With r2SCAN meta-GGA, we obtain for La2CuZrO6 (lanthanum copper zirconium oxide) (P2_1/m) an energy above the ground-state hull of 29 meV/atom, an E_coh of 6.59 eV/atom and a ρ_calc of 6.61 g/cc.
Calculations on SrPtP2O7 (Imma) with r2SCAN meta-GGA yield an energy above the ground-state hull of 3 meV/atom, an E_coh of 5.43 eV/atom, a ρ_calc of 5.03 g/cc and an energy of formation including the spin-orbit interaction of -2.325 eV/atom.
With r²SCAN+rVV10, we obtain for Na5TaS4Cl2 (Amm2) an energy above the ground-state hull of 41 meV/atom, an E_coh of 3.98 eV/atom, a ρ_calc of 2.76 g/cc and an energy of formation including the spin-orbit interaction of -1.567 eV/atom.
Calculations on MgNb2O4 (magnesium niobium oxide) (Pbcm) with r2SCAN meta-GGA yield an energy above the ground-state hull of 37 meV/atom, an E_coh of 6.42 eV/atom and a ρ_calc of 5.73 g/cc.
With r2SCAN meta-GGA, we obtain for Sr2MgSi2O7 (P21/c) an energy above the ground-state hull of 23 meV/atom, an E_coh of 6.10 eV/atom and a ρ_calc of 3.76 g/cc.
Calculations on CuMgP2O7 (C2) with r²SCAN+U yield an energy above the ground-state hull of 21 meV/atom and a ρ_calc of 3.70 g/cc.
Calculations on CrTi2(PO4)3 (C2/c) with r²SCAN+U yield an energy above the ground-state hull of 40 meV/atom and a ρ_calc of 3.22 g/cc.
Calculations on BaPb2HgF8 (Pmmm) with r2SCAN meta-GGA yield an energy above the ground-state hull of 12 meV/atom, an E_coh of 3.98 eV/atom, a ρ_calc of 7.33 g/cc and an energy of formation including the spin-orbit interaction of -2.650 eV/atom.
With r²SCAN+U, we obtain for KCuPO4 (P2_1) an energy above the ground-state hull of 9 meV/atom and a ρ_calc of 3.32 g/cc.
Calculations on CuAuS4 (P21/m) with r2SCAN meta-GGA yield an energy above the ground-state hull of 37 meV/atom, an E_coh of 3.29 eV/atom, a ρ_calc of 5.50 g/cc and an energy of formation including the spin-orbit interaction of -0.109 eV/atom.
With r2SCAN meta-GGA, we obtain for Cs3TaF8 (cesium tantalum fluoride) (P6_3mc) an energy above the ground-state hull of 0.0 meV/atom, an E_coh of 4.80 eV/atom, a ρ_calc of 5.03 g/cc and an energy of formation including the spin-orbit interaction of -3.383 eV/atom.
With r2SCAN meta-GGA, we obtain for BiCrO4Cl (C2/m) an energy above the ground-state hull of 0.0 meV/atom, an E_coh of 4.22 eV/atom, a ρ_calc of 4.98 g/cc and an energy of formation including the spin-orbit interaction of -1.514 eV/atom.